Q: What does r2SCAN+rVV10 give for La₅YP₆ (space group C2/m, monoclinic)?
A: The bulk modulus is 80 GPa.

Task: estimate the HSE06 result for a (1 0 0)-oriented Au₅Ag₂ surface (space group C2/c, monoclinic) (d_slab = 12.8 Å).
Answer: calculated band gap 0.00 eV

Q: What does r²SCAN give for AcNbO₄ (space group I4₁/a, tetragonal)?
A: The magnetic moment is 0.00 μB per atom.

Task: estimate the r2SCAN+rVV10 result for CuCdAlTe3 (space group Cm).
Answer: electron density of states mass 0.13 m_e, effective density of conduction states at 300 K 1.2e+18 per cm³, distance to the next conduction band 0.90 eV, hole mass 0.45 m_e, hole density of states mass 1.2 m_e and effective density of valence states at 300 K 3.3e+19 per cm³

Q: What does r2SCAN+U give for Ca₂MnO₃ (space group P3̄m1, trigonal)?
A: The volume is 12.8 Å³ per atom.

Q: What does r2SCAN+rVV10 give for RaPuBr₆ (space group R3̄, rhombohedral)?
A: The energy above hull is 52 meV/atom, the cohesive energy is 3.66 eV/atom, the density is 5.21 g/cm³ and the formation energy with spin-orbit coupling is -1.893 eV/atom.

Task: estimate the r²SCAN result for MgGeO₃ ilmenite.
Answer: bulk over shear modulus 1.75, longitudinal sound speed 8.18 km/s, transverse sound speed 4.66 km/s, mean sound speed 5.18 km/s, Debye temperature 723 K and minimum lattice thermal conductivity 2.1 W/(m K)
In the lab, it shows a longitudinal speed of sound of 7.97 km/s (ilmenite structure, polycrystal) and a transverse speed of sound of 4.21 km/s (ilmenite structure, polycrystal).

Task: estimate the PBEsol result for Ir₄Rh (space group R3̄m, rhombohedral).
Answer: density of states within about 0.2 eV of the Fermi level 0.980 states/eV per atom

Q: What does r²SCAN give for LiNbO3-type MgSnO₃?
A: The nearest neighbours (Sn–O) is 2.03 Å and the nearest neighbours (Mg–O) is 2.04 Å.

Task: estimate the r²SCAN result for CrFe₂Ni (space group Cmm2, orthorhombic).
Answer: colour CIELAB (L*) 83, colour CIELAB (a*) 1, colour CIELAB (b*) 1 and colour CIELAB (C*) 1

Task: estimate the r2SCAN+rVV10 result for CuAu3Ga3AlTe8 (space group P-4).
Answer: density 6.87 g/cm³ and cohesive energy 3.29 eV/atom

Task: estimate the PBEsol+D3 result for Rb₂Te (space group P4/nmm, tetragonal).
Answer: calculated band gap 1.61 eV
When Rb2Te (phase not stated) is measured, the band gap is 3.3 eV.

Q: What does r2SCAN+rVV10 give for P3̄m1 Ni₂In₃(0001) on a R3̄c LaAlO₃(011̄2) substrate?
A: The shortest distance across is 2.06 Å.

Q: What does BEEF-vdW give for InAlS₃ (space group Cmc2₁, orthorhombic)?
A: The lowest optical phonon at the zone centre (negative if imaginary) is 36.05 cm⁻¹.

Q: What does PBEsol give for Ba₂CuAg₃O₄ (space group C2/m, monoclinic)?
A: The hole mass (harmonic mean over directions) is 0.701 m_e, the shear modulus (Hill average) is 20.74 GPa, the Young's modulus (Hill average) is 56.54 GPa, the highest zone-centre vibration of the computed cell is 601.4 cm⁻¹, the energy of mixing from BaCu2O2 and BaAg2O2 in the I41/amd structure is -2.989 meV/atom and the Poisson's ratio (Hill average) is 0.363.

Task: estimate the r2SCAN+rVV10 result for a (0 1 0)-oriented GeBr₂F₁₀ surface (space group P2₁/c, monoclinic) (F-terminated, with F and Br beneath).
Answer: tensile surface stress averaged over directions 0.3 N/m

Task: estimate the r²SCAN result for cubic SrF₂.
Answer: band gap's slope at 300 K (by thermal expansion) -0.32 meV/K, band gap's zero point shift (by thermal expansion) -55 meV and band gap's shift at 300 K (by thermal expansion) -118 meV

Task: estimate the r²SCAN result for RhPd₂Pt (space group P4/mmm, tetragonal).
Answer: plasma frequency 6.71 eV, rms Fermi velocity 4.40 ×10⁵ m/s, resistivity times mean free path 5.82 ×10⁻¹⁶ Ω m², lowest plasma frequency 6.58 eV, highest plasma frequency 6.77 eV and resistivity times mean free path along best axis 5.78 ×10⁻¹⁶ Ω m²

Q: What does r²SCAN give for CrFeRh₂ (space group I4̄m2, tetragonal)?
A: The mean Bader basin volume (Cr) is 10.3 Å³, the mean Bader basin volume (Fe) is 11.1 Å³ and the mean Bader basin volume (Rh) is 16.2 Å³.

Q: What does r2SCAN+rVV10 give for Y₆SiP₂Te₃ (space group C2/m, monoclinic)?
A: The volume is 26.2 Å³ per atom.

Q: What does r²SCAN give for V₂CoGa (space group Immm, orthorhombic)?
A: The lattice constant a is 3.003 Å, the lattice constant b is 3.928 Å, the lattice constant c is 8.368 Å, the density is 7.756 g/cm³ and the mean distance to the nearest neighbour is 2.475 Å.

Task: estimate the r2SCAN+rVV10 with dielectric-dependent hybrid r2SCAN band edges result for I4̄2d ZnGeP₂(101) covered by I4̄2d ZnSiAs₂(101), fit 2 (remark: not checked against measurements).
Answer: valence offset (film less substrate) 0.25 eV and conduction offset (film less substrate) 0.14 eV

Q: What does r2SCAN+rVV10 give for Li₂CaRh₂Ga₂ (space group R3̄m, rhombohedral)?
A: The formation energy is -0.47 eV per atom.

Q: What does r²SCAN give for Ba2CeRhO6 (space group Fm-3m)?
A: The calculated band gap is 0.00 eV.